Q: What does PBEsol give for ZnIrCa₂O₆ in R3, #146 (remark: another spin order may be lower)?
A: The magnetic moment per formula unit is 2.84 μB.

Task: estimate the r2SCAN+D3(BJ) result for VSnPtSe<sub>6</sub> in Cm, monoclinic (remark: another spin order may be lower).
Answer: magnetic moment per formula unit 1.38 μB

Q: What does HSE06 give for paraelectric hexagonal YGaO<sub>3</sub>?
A: The magnetic moment per formula unit is 0.00 μB.

Task: estimate the LDA result for TiAl3O6 in R3 (remark: another spin order may be lower).
Answer: magnetic moment per formula unit 1.0 μB

Q: What does LDA give for Nb<sub>2</sub>Ni<sub>3</sub>Ag in R-3m, rhombohedral?
A: The magnetic moment per formula unit is 0.01 μB.

Q: What does r2SCAN+rVV10 give for ScSCl in Pmmn?
A: The magnetic moment per formula unit is 0.00 μB.

Task: estimate the r²SCAN result for potassium metathioborate in R-3c, rhombohedral.
Answer: magnetic moment per formula unit 0.00 μB

Q: What does r²SCAN give for LaNi<sub>4</sub>In in Cmmm, orthorhombic?
A: The magnetic moment per formula unit is 0.00 μB.